1. C2H6N8O3 (space group No. 2): r2SCAN+rVV10 energy separation ΔE to the next valence band 0.40 eV